{"compound": "Rb4PoS", "space_group": "R-3m, rhombohedral", "method": "r2SCAN+rVV10", "mean electron effective mass [electron masses]": 0.31}
{"compound": "CeTi2B2", "space_group": "I4/mmm, tetragonal", "method": "MACE-MPA-0 (machine-learned potential)", "volume [Å³ per atom]": 14}
{"compound": "Hf4FeCu3", "space_group": "Pmmm, orthorhombic", "method": "r2SCAN", "states at Fermi level with spin-orbit coupling [per eV per atom]": 0.79, "cohesive energy with spin-orbit coupling [eV/atom]": 5.17}
{"compound": "CsRbC2", "space_group": "Pnma", "method": "r2SCAN", "nearest neighbours (C–C) [Å]": 1.26, "nearest neighbours (Rb–C) [Å]": 3.11, "nearest neighbours (Cs–C) [Å]": 3.36}
{"compound": "Y2ZrZn", "space_group": "P4/mmm, tetragonal", "method": "r2SCAN", "formation energy [eV per atom]": -0.1}
{"compound": "CdGa2", "space_group": "I4/mmm, tetragonal", "system": "keeping the InGa2 lattice", "method": "r2SCAN", "elastic constant C44 [GPa]": -1.80}
{"compound": "BaAuP", "space_group": "P-6m2", "system": "+1% uniaxial strain along [0001]", "method": "PBEsol", "density of states within about 0.2 eV of the Fermi level [states/eV per atom]": 0.185, "energy relative to the unstrained cell [meV/atom]": 0.656, "uniaxial stress, positive in tension [GPa]": 0.749}
{"compound": "C3H9Al3NO14P3", "space_group": "Cc, monoclinic", "method": "r2SCAN+rVV10", "shear modulus [GPa]": 28.8, "Young's modulus [GPa]": 70.3, "Poisson ratio": 0.22, "density [g/cm³]": 2.22, "hydrostatic bulk modulus [GPa]": 41.1, "universal anisotropy index": 0.12}
{"compound": "CaLa5In3", "space_group": "P-62m, hexagonal", "method": "r2SCAN", "states at the Fermi level [per eV per atom]": 0.36}
{"compound": "Ni2PdPt", "space_group": "Cmmm, orthorhombic", "method": "r2SCAN", "mean interband ε2 from 800 to 2500 nm": 51}
{"compound": "MgPt4", "space_group": "Imma, orthorhombic", "method": "r2SCAN", "nearest neighbours (Pt–Pt) [Å]": 2.60, "nearest neighbours (Mg–Pt) [Å]": 2.74}
{"compound": "MgTi2Pt9", "space_group": "P4/mmm, tetragonal", "method": "r2SCAN", "formation energy [eV per atom]": -0.9}
{"compound": "Ba2GaVO6", "space_group": "Fm-3m, cubic", "method": "PET-MAD-S 1.6 (machine-learned potential)", "lowest optical phonon at the zone centre (negative if imaginary) [cm⁻¹]": 109.4}
{"compound": "Ti2ZnB2", "space_group": "Cmmm, orthorhombic", "method": "r2SCAN", "colour CIELAB (L*)": 74, "colour CIELAB (a*)": 1, "colour CIELAB (b*)": 0.00, "colour CIELAB (C*)": 1}
{"compound": "ordered Fe2NiAl0.5Ga0.5", "space_group": "P-4m2, tetragonal", "system": "superlattice with a 1 + 1 repeat", "method": "TPSS", "density of states within about 0.4 eV of the Fermi level [states/eV per atom]": 0.578, "spin polarisation near the Fermi level [%]": -15.96, "largest spin moment on one atom [μB]": 2.635}
{"compound": "C10H14N2O8P2Zn2", "space_group": "P2_1/c, monoclinic", "system": "(10-2) surface plane, terminated by H (out of ZnH) over C (out of CPO), N, H, C and H and, on the other side, terminated by H over O, PO (out of CPO), Zn (out of ZnH) and 2 O", "method": "r2SCAN+rVV10", "mean surface energy [J/m²]": 0.34, "mean tensile surface stress averaged over directions [N/m]": 0.0}